DFT results

| compound | symmetry | method | result |
|---|---|---|---|
| GaAl4P5 | R3m | PET-OMat-S (machine-learned potential) | unit-cell volume (hexagonal axes) 626.5 Å³; number of formula units Z 3 |
| GaAlO3 | R3c, No. 161 | AM05 | unit-cell volume (hexagonal axes) 275.9 Å³; number of formula units Z 6 |
| Na2Si3O7 | C2/c, No. 15 | r²SCAN | unit-cell volume (Z = 4) 486.2 Å³ |
| ZrTi2Si3O12 | P1, No. 1 | PBE+U | unit-cell volume (18 atoms) 309.8 Å³ |
| RbPbF3 | P63, No. 173 | r²SCAN | unit-cell volume 280.3 Å³; number of formula units Z 2 |
| Lu2ScSn3O6 | C2/m, No. 12 | optPBE-vdW | unit-cell volume 398.9 Å³; number of formula units Z 2 |
| BaMg2Si2O7 | C2/c, No. 15 | HSE06 | unit-cell volume (96 atoms) 1281 Å³ |
| ordered CdS0.75Se0.25 | Pmmm, No. 47 | HSE06 | unit-cell volume (8 atoms) 168.0 Å³ |